Calculated properties

We ran sX-LDA on Ag4Cd2Si2SeS7 (Pm) and found that its computed band gap is 1.65 eV.
When Na$_2$TeI$_6$ (P$\bar{3}$1m) (at the lattice parameters of Ag$_2$TeI$_6$) is calculated with DD-RSH-CAM, the computed band gap is 3.01 eV.
When La$_3$SnO (Imm2) is calculated with r²SCAN+rVV10, the computed band gap is 0.00 eV.
We ran r²SCAN on LaCo3B2 (P6/mmm) and found that its computed band gap is 0.00 eV.
When NaBaZnInO$_4$ (I$\bar{4}$) is calculated with r²SCANh, the computed band gap is 2.86 eV.
When Li$_2$B$_2$ZrO$_6$ (R$\bar{3}$m) is calculated with optB88-vdW, the computed band gap is 3.12 eV.
We ran r²SCAN on ZrAlB4 (P6/mmm) and found that its computed band gap is 0.00 eV.
We ran HSE06 on CrPuO3 (Pnma) and found that its computed band gap is 2.60 eV.
We ran HSE03 on Ti$_4$MoNi (P4/mmm) and found that its computed band gap is 0.00 eV.
When LaYPt$_2$Si$_2$ (P$\bar{3}$m1) is calculated with r²SCAN, the computed band gap is 0.00 eV.
We ran HSE06 on CsK2CeF6 (R3) and found that its computed band gap is 3.80 eV.
We ran M06-SX on AlGa$_2$AsO$_7$ (Cm) (at the lattice parameters of AlGa$_2$PO$_7$) and found that its computed band gap is 5.96 eV.
When Zr$_3$SnC$_2$ MAX phase is calculated with HSE06, the computed band gap is 0.00 eV.
When CaPb$_2$SnTe$_3$S (Pm) is calculated with Hartree-Fock, the computed band gap is 5.02 eV.
We ran HSE06 on Ag$_4$CdGe$_2$S$_7$ (Cc) and found that its computed band gap is 1.86 eV.
We ran r²SCAN+SOC on the (001) facet of AuAlS$_2$ (C2/c) (film thickness 11.7 Å) and found that its computed band gap is 1.86 eV.